Computed values

In the lab, ZnO (P63mc) shows a band gap of 3.37 eV (300 K). LDA (VWN) predicts that rock-salt ZnO (Fm-3m) has a computed direct gap Eg,dir of 2.320 eV. HSE06+D3 gives La4SiGeBr4 (P2/m) (+2.4% shear strain between [100] and [010]) a computed direct gap Eg,dir of 0.673 eV, a strain energy Es of 1.536 meV/atom and a shearing stress of 0.601 GPa.